At the r²SCAN level, orthorhombic Zn2NF (space group Pna2_1) shows a powder d of 0.95 pm/V, a largest d with pump and harmonic polarised alike of 1.56 pm/V and a Miller ratio of 0.070 pm/V.
According to r²SCAN, hexagonal InTe (space group P-6m2) has a powder d of 44.9 pm/V, a largest d with pump and harmonic polarised alike of 65.0 pm/V and a Miller ratio of 0.104 pm/V.
According to r²SCAN, cubic K3SbS4 (space group I-43m) has a powder d of 10.5 pm/V, a largest d with pump and harmonic polarised alike of 14.4 pm/V, a refractive index of 1.949 and a Miller ratio of 0.480 pm/V.
At the r²SCAN level, CaHfSi2O7 (space group C2) shows a powder d of 0.86 pm/V, a largest d with pump and harmonic polarised alike of 1.24 pm/V and a Miller ratio of 0.092 pm/V.
According to r²SCAN, monoclinic CaTi2F10 (space group C2) has a powder d of 0.14 pm/V, a largest d with pump and harmonic polarised alike of 0.21 pm/V and a Miller ratio of 0.083 pm/V.
According to r²SCAN, CaAl4O7 (space group Pmn21) has a powder d of 0.48 pm/V, a largest d with pump and harmonic polarised alike of 1.17 pm/V and a Miller ratio of 0.112 pm/V.
According to r²SCAN, stannite Cu2ZnGeS4 (space group I-42m) has a powder d of 38.6 pm/V, a largest d with pump and harmonic polarised alike of 52.7 pm/V and a Miller ratio of 0.107 pm/V.
According to r²SCAN, orthorhombic Bi3AlS6 (space group Cmc2_1) has a powder d of 25.0 pm/V, a largest d with pump and harmonic polarised alike of 33.9 pm/V and a Miller ratio of 0.028 pm/V.
According to r²SCAN, rhombohedral ordered Mg0.5Zn0.5Se (space group R3m) has a powder d of 9.38 pm/V, a largest d with pump and harmonic polarised alike of 13.8 pm/V and a Miller ratio of 0.121 pm/V.
According to r²SCAN, cinnabar (HgS) (space group P3_221) has a powder d of 15.1 pm/V, a largest d with pump and harmonic polarised alike of 21.8 pm/V and a Miller ratio of 0.051 pm/V.
At the r²SCAN level, hexagonal MoTe2 (space group P-6m2) shows a powder d of 4.69 pm/V, a largest d with pump and harmonic polarised alike of 6.80 pm/V and a Miller ratio of 0.002 pm/V.